DFT results

Task: estimate the r2SCAN result for ScNiAs (space group P-62m).
Answer: volume of the conventional unit cell 136.6 Å³ and number of atoms in the cell 9

Task: estimate the vdW-DF2 result for Na2PbO2 (space group C2/c).
Answer: volume of the conventional unit cell 431.3 Å³ and number of atoms in the cell 20